At the r²SCAN+rVV10 level, SiO₂–Al₂O₃–MgO glass (59 mol% SiO₂, 20.5 mol% Al₂O₃, 20.5 mol% MgO) (remark: a learned potential made the glass) shows a Cahill-Watson-Pohl minimum thermal conductivity at T = 300 K of 1.2 W/(m K), a κ_min (Cahill-Pohl, high-T limit) of 1.5 W/(m K), a longitudinal sound velocity of 6.70 km/s and a vT of 3.80 km/s. At the r²SCAN+rVV10 level, Si₀.₈₁La₀.₁₄Al₀.₀₅O₀.₆₅N₀.₈₃ glass (remark: a learned potential made the glass) shows a Cahill-Watson-Pohl minimum thermal conductivity at T = 300 K of 1.3 W/(m K), a κ_min (Cahill-Pohl, high-T limit) of 1.6 W/(m K), a longitudinal sound velocity of 7.27 km/s and a vT of 4.08 km/s. At the r²SCAN+rVV10 level, amorphous Ta65Hf35 oxide (remark: a learned potential made the glass) shows a Cahill-Watson-Pohl minimum thermal conductivity at T = 300 K of 0.79 W/(m K), a κ_min (Cahill-Pohl, high-T limit) of 0.85 W/(m K), a longitudinal sound velocity of 4.18 km/s and a vT of 2.25 km/s. At the r²SCAN+rVV10 level, SiO₂–Al₂O₃–MgO–SrO glass (62 mol% SiO₂, 8.7 mol% Al₂O₃, 17.4 mol% MgO, 12 mol% SrO) (remark: a learned potential made the glass) shows a Cahill-Watson-Pohl minimum thermal conductivity at T = 300 K of 1.1 W/(m K), a κ_min (Cahill-Pohl, high-T limit) of 1.2 W/(m K), a longitudinal sound velocity of 5.95 km/s and a vT of 3.33 km/s.